Calculated properties

Crystal & Space group & Functional & Volume [Å³ per atom] \\
\hline
Ca5Ga2Bi & I4/mcm & r²SCAN & 30.1 \\
Ba2AgTaO5 & R3 & r²SCAN & 16.7 \\